Calculated properties

At the r²SCAN level, ThCo (I41/amd) shows a formation energy per atom of -0.16 eV/atom. At the r²SCAN level, K6O(SO4)2 (Fm-3m) shows an energy above the ground-state hull of 22 meV atom⁻¹, an E$_{coh}$ of 4.02 eV/atom and a mass per unit volume of 2.37 g/cm3. At the r²SCAN+rVV10 level, Ge(SO$_4$)$_2$·2H$_2$O (P2$_1$/c, No. 14) shows a germanium electric field gradient (V$_{zz}$) of 2.68 ×10²¹ V/m², a Ge quadrupolar asymmetry parameter η$_Q$ of 0.81, a size of the Ge NMR quadrupolar coupling C$_Q$ of 12.7 MHz, a highest Ge NQR frequency of 2.00 MHz, a sulfur electric field gradient (V$_{zz}$) of -4.96 ×10²¹ V/m² and a S quadrupolar asymmetry parameter η$_Q$ of 0.53. At the r²SCAN level, IrRuY (Imma, No. 74) (+3% biaxial strain in the (001) plane, other dimensions held) shows a frequency of the lowest Γ-point optical mode (negative values denote imaginary frequencies) of -50.19 cm⁻¹. According to r²SCAN+rVV10, Au$_2$SrTe$_2$ (P-3m1, No. 164) (remark: without LO-TO splitting) has a highest Γ-point phonon frequency of 138 cm⁻¹. At the r²SCAN+rVV10 level, C$_{13}$H$_{12}$Cl$_3$N$_3$Zn (P-1, No. 2) shows a 2p orbital population per N atom (occupied states) of 3.9, a N 2p-band center vs. VBM (occupied states) of -6.36 eV, a 1s orbital population per H atom (occupied states) of 0.6, a H 1s-band center vs. VBM (occupied states) of -6.72 eV, a 3d orbital population per Zn atom (occupied states) of 10 and a Zn 3d-band center vs. VBM (occupied states) of -5.92 eV. According to r²SCAN+rVV10, CuMoO$_6$Te (P2$_1$2$_1$2, No. 18) has a single-layer electron affinity of 5.98 eV, a net moment μ$_{net}$ of the free-standing layer of 1 μB per formula unit, an overall nucleus-to-nucleus thickness of the 2D sheet of 7.40 angstrom, an interlayer distance in the bulk crystal of 8.71 angstrom and a shortest interlayer contact of 2.81 angstrom. According to r²SCAN, ScGe2 (Cmcm) (at 600 K) has a frequency at which the normalised accumulated lattice thermal conductivity reaches 50% of 66 cm⁻¹ and a frequency at which the normalised accumulated lattice thermal conductivity reaches 90% of 143 cm⁻¹. At the r²SCAN+rVV10 level, Br$_2$ClCu$_2$Tl (Cmcm, No. 63) shows an energy above the ground-state hull of 36 meV atom⁻¹, an E$_{coh}$ of 3.10 eV/atom, a mass per unit volume of 5.84 g/cm3 and an energy of formation including the spin-orbit interaction of -0.585 eV/atom. At the r²SCAN level, calcium tetraborate (Pmn2$_1$, No. 31) (remark: signs depend on the cell's orientation) shows a SHG coefficient d$_{33}$ of -1.43 pm/V, a SHG coefficient d$_{31}$ of 0.93 pm/V and a SHG coefficient d$_{32}$ of 0.68 pm/V. According to G0W0+BSE, magnesium hexafluorostannate (R-3, No. 148) has a binding energy E$_{bind}$ of the lowest momentum-direct exciton of 2.741 eV, a photon energy of the first optically allowed exciton resonance of 7.694 eV and a refractive index n at 589 nm with electron-hole interaction of 1.391. According to r²SCAN, AgCaInSc (F-43m, No. 216) has an average Bader charge of Ca of 1.33 e, an average Bader charge of Sc of 1.43 e, an average Bader charge of Ag of -1.23 e and an average Bader charge of In of -1.53 e. At the r²SCAN with HSE06 band edges level, Ca on Ge's site in Ca2Ge3O8 (C2/m) (site 4h at 0 0.26 0.5) (remark: further charges may be stable) shows a ZPL (e⁻ capture at q = -1) of 3.06 eV, a lattice relaxation energy for electron capture by the -1 charge state of 1.35 eV, an average phonon energy for electron capture in charge state -1 of 64 meV, a lower-bound Huang-Rhys factor for capture of an electron by the defect with charge -1 of 21.2, a classical ΔE$_b$ for nonradiative electron capture at charge -1 of 0.53 eV and an emission peak energy for radiative electron capture in charge state -1 of 1.70 eV. According to BEEF-vdW, Pt$_7$Ti (I4/mmm, No. 139) has an atomic volume of 15.8 A^3/atom. At the PET-MAD-S 1.6 (machine-learned potential) level, AsF$_5$Fr$_2$O (I4mm, No. 107) (remark: without LO-TO splitting) shows a highest Γ-point phonon frequency of 862 cm⁻¹. According to r²SCAN, LaY2Ni4In2 (C2/m) has an atomic volume of 20.1 A^3/atom. According to r²SCAN, the (111) Au$_3$Os$_5$Ta$_{24}$ surface (C222, No. 21) has a γ$_{surf}$ of 2.79 J/m2. At the r²SCAN level, AsHO$_5$SrZn (P2$_1$2$_1$2$_1$, No. 19) shows a m$_e$* along a of 0.39 m₀, an electron effective mass along the b axis of 0.42 m₀ and an effective electron mass in the c direction of 0.43 m₀. According to HSE06, the ($\mathrm{F_{O}}$–$\mathrm{Y_{Zr}}$) defect complex in monoclinic zirconia (remark: shallow levels aren't counted) has a most positive stable charge state of 1 e and a minimum stable charge of -1 e. At the r²SCAN level, α-dysprosium(III) sulfide shows a Dy root mean square displacement (1D RMSD) at 0 K of 0.033 angstrom and a S root mean square displacement (1D RMSD) at 0 K of 0.049 angstrom. According to r²SCAN, Zr8Fe2Ni (C2/m) has a maximum sphere-projected spin moment of 1.05 Bohr magnetons. At the LDA level, At$_2$Pb (P6$_3$mc, No. 186) shows a second-order elastic constant C$_{13}$ of 11.61 GPa, a second-order elastic constant C$_{33}$ of 24.71 GPa, a second-order elastic constant C$_{44}$ of 7.67 GPa and a Poisson's ratio (Hill) of 0.299. At the evGW0@r²SCAN level, beryllium telluride (P4$_2$/mnm, No. 136) shows a median optical transition energy of 6.481 eV. According to r²SCAN+rVV10, AsBaIn$_2$ (P4mm, No. 99) has a formation energy per atom of -0.69 eV/atom. At the HSE06 level, MoN$_2$Zn (P6$_3$/mmc, No. 194) shows a frequency of the lowest Γ-point optical mode (negative values denote imaginary frequencies) of 75.58 cm⁻¹. According to r²SCAN, silica (C2/c, No. 15) has an energy above the ground-state hull of 12 meV atom⁻¹, an E$_{coh}$ of 6.46 eV/atom and a mass per unit volume of 2.10 g/cm3. Experimentally, SiO2 (amorphous, fused quartz fiber) has a density of 2.2 g/cm³. Experimentally, SiO2 (α-quartz, P3221) has a cohesive energy of 1859 kJ/mol (298 K, enthalpy of atomisation from thermochemical data). At the PET-MAD-S 1.6 (machine-learned potential) level, Si$_8$Ta$_5$Zr$_3$ (Pm, No. 6) shows a VRH shear modulus G of 106.9 GPa, a Young's modulus E in the Hill approximation of 267.0 GPa, a Poisson's ratio (Hill) of 0.249, a longitudinal sound velocity v$_l$ (polycrystalline) of 5.899 km s⁻¹, a polycrystalline transverse sound velocity of 3.413 km s⁻¹ and a Debye temperature Θ$_D$ from the average sound velocity of 448.8 K. At the r²SCAN level, AgCY$_2$ (P2$_1$/m, No. 11) shows an electronic DOS at the Fermi energy of 0.50 per eV per atom. At the r²SCAN level, La$_5$Si$_2$Sn (I4/mcm, No. 140) shows a mean La Bader volume of 27.9 Å3, a mean Sn Bader volume of 43.2 Å3 and a mean Si Bader volume of 30.4 Å3. According to r²SCAN, Ag$_2$BaIn$_4$Rh (R-3m, No. 166) has a 5s orbital population per In atom (occupied states) of 1.3, a centre of gravity of the occupied In 5s states with respect to the Fermi energy of -5.61 eV, a 5p orbital population per In atom (occupied states) of 2.3 and a centre of gravity of the occupied In 5p states with respect to the Fermi energy of -2.94 eV. According to r²SCAN with spin–orbit coupling, conduction electrons in O$_{12}$Re$_2$Sr$_4$Zn (R-3m, No. 166) has an absolute Seebeck coefficient S(T = 600 K) at doping level N = 1e+18 cm⁻³ of -791 uV/K, an absolute Seebeck coefficient S(T = 600 K) at doping level N = 1e+19 cm⁻³ of -592 uV/K, an absolute Seebeck coefficient S(T = 600 K) at doping level N = 1e+20 cm⁻³ of -394 uV/K and an absolute Seebeck coefficient S(T = 600 K) at doping level N = 1e+21 cm⁻³ of -196 uV/K. At the r²SCAN+rVV10 level, HfMnSe$_4$ (P2/m, No. 10) (at 600 K) shows a frequency at which the normalised accumulated lattice thermal conductivity reaches 50% of 39 cm⁻¹ and a frequency at which the normalised accumulated lattice thermal conductivity reaches 90% of 95 cm⁻¹.